DFT results

FeCaB<sub>4</sub> in Cmmm was studied in r²SCAN, where its incompressibility equals 181 GPa.
Within SevenNet-0 (machine-learned potential), the neutral C<sub>N</sub> defect in AgNCO in R-3 (24-atom supercell, referenced to the pure elements) (remark: doubtful: it relaxed to a cell whose proportions differ from the given one's by over 8%) is found to have a defect formation energy of 0.11 eV.
InAlSb2 in I-42d was studied in r²SCAN, where its largest eigenvalue of κ<sub>lat</sub> (r2SCAN, phonon BTE, T = 300 K) equals 15.91 W/m·K.
Within r²SCAN, ScY<sub>2</sub>Si<sub>2</sub> in P4/mbm is found to have an Y 4d electron count per atom (filled states) of 2.2, an E<sub>F</sub>-referenced center of mass of the occupied Y 4d partial DOS of -2.03 eV, a Sc 3d electron count per atom (filled states) of 1.6, an E<sub>F</sub>-referenced center of mass of the occupied Sc 3d partial DOS of -1.43 eV, a Si 3p electron count per atom (filled states) of 3.2 and an E<sub>F</sub>-referenced center of mass of the occupied Si 3p partial DOS of -2.55 eV.
Within r²SCAN+rVV10 with HSE06 band edges, the Vac<sub>Mg</sub> defect in Cd<sub>4</sub>MgTe<sub>5</sub> in R3m is found to have a ZPL position for electron capture by a center of charge -1 of 0.98 eV, a reorganization energy for electron capture by the q = -1 defect of 0.44 eV, a mean phonon energy of the q → q − 1 electron-capture transition with q = -1 of 19 meV, a lower-bound Huang-Rhys factor for capture of an electron by the defect with charge -1 of 22.9, a classical barrier for electron capture by multiphonon emission at a center of charge -1 of 0.16 eV and a PL peak position for radiative electron capture by the -1 charge state of 0.54 eV.
W in Im-3m (temp. 300 K) was studied in r²SCAN, where its phonon frequency below which 50% of the heat is carried equals 135 cm^-1 and its phonon frequency below which 90% of the heat is carried equals 181 cm^-1.
Ba5Sb2O2 in P4/mmm (at 300 K) was studied in r²SCAN+rVV10, where its lattice thermal conductivity κ<sub>L</sub> of an individual 100 nm crystallite along the a axis equals 1.0 W/m·K, its b-axis κ<sub>ph</sub> within one 100 nm crystallite equals 1.0 W/m·K and its intragrain lattice thermal conductivity along c for a grain size of 100 nm equals 0.73 W/m·K.
A (001) slab of Nb<sub>4</sub>TiC<sub>4</sub> in I4/m (8.9 Å thin film) was studied in LDA (remark: doubtful), where its DOS within ~0.2 eV of E<sub>F</sub> equals 0.358 states/eV per atom.
CaFeSi2 in Cmcm (at 10 GPa) was studied in MACE-MPA-0 (machine-learned potential), where its atomic volume equals 15.8 Å3/atom.
Within r²SCAN+rVV10, CdTlKSe<sub>2</sub> in C2/m is found to have an effective mass of holes at 10° to the ab-plane normal of 0.32 mₑ, a hole effective mass at 10° from the a axis of 0.83 mₑ and a hole effective mass along b of 3.7 mₑ.
Within r²SCAN, Au<sub>2</sub>AgBa<sub>3</sub> in Cmmm is found to have a wavelength of the reflectance dip of 580 nm and a reflectance at the local minimum of the reflection spectrum of 30 %.
a-Al<sub>24.5</sub>Si<sub>17.7</sub>O<sub>28.9</sub>N<sub>28.9</sub> was studied in r²SCAN+rVV10 (remark: a learned potential made the glass), where its high-frequency relative permittivity (ε<sub>∞</sub>) equals 3.40 and its ε<sub>s</sub> equals 8.74.
Within r²SCAN+rVV10, amorphous B43C26H22N9 at 2.333 g/cm³ (remark: a learned potential made the glass) is found to have a tensile modulus of 261.916 GPa, a mean number of nearest neighbours of 4.121, an average distance between bonded atoms of 1.616 Å, a formation energy of 0.052 eV per atom and a pressure of 10.592 GPa.
Au<sub>2</sub>Ag<sub>3</sub>Ca<sub>2</sub> in C2/m was studied in r²SCAN, where its elastic stiffness C11 equals 98.5 GPa, its elastic stiffness C12 equals 55.6 GPa, its elastic stiffness C13 equals 47.6 GPa, its elastic stiffness C22 equals 84.7 GPa, its elastic stiffness C23 equals 60.6 GPa and its elastic stiffness C33 equals 94.2 GPa.
Sr19Ga9N9 in C2/m was studied in r²SCAN+rVV10 (remark: the magnetic order is undecided), where its max. atomic moment equals 0.15 μB, its magnetic polarization J equals 0.00 T, its abs(P(E<sub>F</sub>)) equals 25 % and its energy of the lowest non-ferromagnetic order relative to the ferromagnetic state equals 1 meV per magnetic atom.
ZnCuRh<sub>2</sub>Ca<sub>4</sub> in P-6m2 was studied in r²SCAN+rVV10, where its atomic volume equals 27.3 Å3/atom.
V<sub>6</sub>Hf<sub>2</sub>Co<sub>2</sub>TlNa<sub>5</sub>O<sub>24</sub> in C2 was studied in HSE, where its theoretical minimum direct energy gap equals 3.65 eV.
Na5GaGe2 in P21/m was studied in r²SCAN with spin–orbit coupling (remark: The undoped crystal's own electrons and holes change the coefficient by 10 μV/K or more up to 10¹⁹ per cm³ at 600 K and up to 10²⁰ at 900 K, and the second set's often at heavier doping and lower temperature too. Those values, of which some even have their sign reversed, hang on the gap, and on giving electrons and holes the same relaxation time. r2SCAN usually makes a gap too narrow. HSE06 gives these bands a gap of 0.38 eV), where its Seebeck coefficient along the most conductive principal axis at room temperature without doping equals -580 μV/K, its Seebeck coefficient along the most conductive principal axis at 600 K without doping equals -320 μV/K, its Seebeck coefficient along the most conductive principal axis at 900 K without doping equals -248 μV/K, its intrinsic Seebeck coefficient along the second most conductive axis at room temperature equals -426 μV/K, its intrinsic Seebeck coefficient along the second most conductive axis at 600 K equals -252 μV/K and its intrinsic Seebeck coefficient along the second most conductive axis at 900 K equals -186 μV/K.
AgPtSc in Cmcm was studied in r²SCAN, where its ρλ product along the least favorable axis equals 38.8 ×10⁻¹⁶ Ω m².
Bi<sub>4</sub>Te<sub>3</sub>(01-15) covered by MoSi<sub>2</sub>(001) was studied in r²SCAN+rVV10, where its shortest nearest-neighbor distance across the interface equals 2.65 Å and its interface dipole potential equals 0.416 eV.
Na<sub>2</sub>RbBN<sub>2</sub> in I4/mmm was studied in r²SCAN shifted to the HSE06 gap, where its photon energy hν at the 1 per micron onset of direct absorption equals 4.56 eV, its theoretical excess of the optical onset over the energy gap equals 1.37 eV, its photon energy hν at the 10 per micron onset of direct absorption equals 5.54 eV, its direct contribution to the absorption coefficient at 589 nm equals 0.00 per μm and its ideal solar cell efficiency for a 0.5 μm thick absorber with direct absorption only equals 0.0 %.
Within r²SCAN, TbPO<sub>4</sub> in I4<sub>1</sub>/amd (temp. 600 K) is found to have a median mean free path of heat carriers of 33 nm, a median v<sub>g</sub> of heat-carrying phonons of 3.5 km/s and a median phonon lifetime (heat-carrying modes) of 9.0 ps.
Within r²SCAN, Zn<sub>2</sub>K<sub>3</sub>O<sub>4</sub> in C2/c is found to have an unscreened plasma frequency of 0.95 eV, an rms band velocity at the Fermi level of 0.97 ×10⁵ m/s, a ρ<sub>0λ</sub> product of 58.7 ×10⁻¹⁶ Ω m², a lowest plasma frequency ω<sub>p</sub> of 0.68 eV, a highest plasma frequency ω<sub>p</sub> in any direction of 1.24 eV and a ρλ product along the best axis of 38.9 ×10⁻¹⁶ Ω m².
CuAu-I-type MnPt (+0.75% uniaxial strain parallel to [100]) was studied in SevenNet-l3i5 (machine-learned potential), where its strain energy per atom equals 0.166 meV per atom and its uniaxial stress σ (positive in tension) equals 0.423 GPa.